First-principles data

a-ZrO2, Ge_Zr center | HSE06 (remark: this method missed its lab check; a learned potential made the glass) | spread (1σ) across sites of the vertical defect level above Ev for charge -1 to 0: 0.75 eV | spread (1σ) across sites of the vertical defect level above Ev for charge -1 to -2: 0.50 eV | spread (1σ) across sites of the vertical defect level above Ev for charge -2 to -1: 0.27 eV
Ca5Zn4Ge, (110) slab, film thickness ~10 Å, plane indexed on the ordered lattice, Sr replacing the outermost Ca atoms | PBEsol | average nearest-neighbor distance ⟨dNN⟩: 3.039 angstrom | thickness between the outermost atoms: 8.645 angstrom | distance from a substituted site to the nearest host atom in the film: 3.115 angstrom
BaAuSF (Cmme) | r2SCAN | ion-clamped dielectric constant: 5.06 | ionic part of the relative permittivity: 5.79 | index of refraction: 2.25 | birefringence: 0.444 | electronic zero-frequency reflectivity R(0): 0.148 | electronic polarizability: 12.2 Å³ per formula unit
Ti3Pt4Sb4 (I-42m) | r2SCAN | mean Bader charge on titanium atoms: 1.55 e | mean Bader charge on platinum atoms: -1.43 e | mean Bader charge on antimony atoms: 0.27 e
Pd5InBi2 (I4/mmm) | r2SCAN | hyperbolic spectral bandwidth Δ(ħω): 0.00 eV | absorptive part ε2 of the interband dielectric function averaged from 800 to 2500 nm: 47
Pb(N3)Br (Pnma) | r2SCAN | E_form: -0.03 eV atom⁻¹
La5Mg (P-62m) | r2SCAN | intensity reflection coefficient at 450 nm: 69 % | intensity reflection coefficient at 550 nm: 74 % | intensity reflection coefficient at 633 nm: 73 % | intensity reflection coefficient at 650 nm: 72 %
P-4m2 AlGaAs2(112) [zincblende (110)] on I-42d ZnGeAs2(110), fit 2 | r2SCAN+rVV10 with HSE06 band edges (remark: not checked against measurements) | valence-band edge of AlGaAs2 above that of ZnGeAs2: -0.37 eV | conduction-band edge of AlGaAs2 above that of ZnGeAs2: 0.36 eV
YbNiC2 (Amm2) | r2SCAN (remark: metallic, and in good metals electrons carry most of the heat) | ratio of bulk to shear moduli (K/G): 1.47 | longitudinal speed of sound: 5.50 km/s | vt: 3.28 km/s | mean sound velocity vm: 3.64 km/s | ΘD: 474 K | lower limit of lattice thermal conductivity: 1.3 W/(m·K)
BaAuIn2Ga (I4mm) | r2SCAN (remark: metallic, and in good metals electrons carry most of the heat) | ratio of bulk to shear moduli (K/G): 1.87 | longitudinal speed of sound: 3.44 km/s | vt: 1.92 km/s | mean sound velocity vm: 2.14 km/s | ΘD: 216 K | lower limit of lattice thermal conductivity: 0.46 W/(m·K)
a-BCN:H (20 at.% B, 27 at.% C, 18 at.% N and 35 at.% H, ρ = 2.820 g/cm³) | r2SCAN+rVV10 (remark: a learned potential made the glass; the glass is under strong stress; this method failed its lab check; its conductivities tend to be low) | κAF(300 K): 1.80 W/(m·K) | thermal diffusivity coefficient at 300 K: 0.784 mm²/s
La8RuGa2 (C2/m), 99Ru Mössbauer spectrum | r2SCAN | Ru isomer shift relative to Ru metal: 0.15 mm/s | Mössbauer quadrupole coupling of ruthenium: 0.69 mm/s | electric field gradient Vzz at Ru: 8.84 ×10²¹ V/m² | ηQ(Ru): 0.31
TbIrGa3(1 1 0) surface (Pm-3m) | the study of adsorption in HSE06+D4 (starting from r2SCAN's structures) (remark: on one of two sides that nearly tie) | E_ads(H) from HSE06+D4: -0.62 eV | HSE06+D4 adsorption energy difference (H minus S): 1.86 eV
InSb0.625As0.375/Al0.4375In0.5625Sb, pseudomorphic on InSb0.625As0.375(001) | HSE06 + SOC (remark: a layer has next to no gap) | conduction-band edge of Al0.4375In0.5625Sb above that of InSb0.625As0.375: 0.875 eV | valence-band edge of InSb0.625As0.375 above that of Al0.4375In0.5625Sb: 0.0377 eV | theoretical energy gap of InSb0.625As0.375: -0.0267 eV | theoretical energy gap of Al0.4375In0.5625Sb: 0.886 eV
La2FeGeO6 (P-1) | r2SCAN+U | mean La Bader volume: 17.6 Å^3 | mean Fe Bader volume: 8.8 Å^3 | mean Ge Bader volume: 5.9 Å^3 | mean O Bader volume: 11.9 Å^3
Cr2VO6 (Pbcn) | r2SCAN+U | current spin polarisation P: 100 %